DFT results

Cu by DFT (PBEsol) => unit cell volume (4 atoms) 45.20 Å³
tetragonal Cu8Sn in I4/mmm by r2SCAN meta-GGA => unit cell volume (Z = 2) 226.6 Å³, volume per atom 12.59 Å³